{"formula": "Cs3NaPb4", "sg": "Cmcm", "xc": "r2SCAN meta-GGA", "energy above the convex hull [meV per atom]": 0.0, "cohesive energy (E_coh) [eV atom⁻¹]": 2.20, "mass density [g/cc]": 5.72, "formation energy with SOC [eV atom⁻¹]": -0.422}
{"formula": "(11-20) BaCaPt2Ga2 surface", "sg": "P-3m1", "case": "8.8 Å film", "xc": "DFT (PBEsol)", "work function Φ [eV]": 3.05}
{"formula": "TeSe", "sg": "Fm-3m", "xc": "HSE06 hybrid DFT", "density of states within about 0.2 eV of the Fermi energy [states/eV per atom]": 0.453, "average v_F [10⁵ m/s]": 18.46}
{"formula": "ZrPd5Pt6", "sg": "Immm", "xc": "r2SCAN meta-GGA", "real part of the relative permittivity at 633 nm": -11, "imaginary part of the dielectric function at 633 nm": 22}
{"formula": "PuGa4", "sg": "Imma", "xc": "r2SCAN meta-GGA", "real part of the relative permittivity at 633 nm": -8.2, "imaginary part of the dielectric function at 633 nm": 38}
{"formula": "CrMoSi3C5", "sg": "R3m", "xc": "PET-OMat-S (machine-learned potential)", "K_0 [GPa]": 188}
{"formula": "Y4Ga2O9", "sg": "P21/c", "xc": "r2SCAN meta-GGA", "E(VB) − E(VB−1) [eV]": 0.00}
{"formula": "SrFePoO6", "sg": "C2", "xc": "r2SCAN+U", "local magnetic moment on Fe [Bohr magnetons]": 3.35}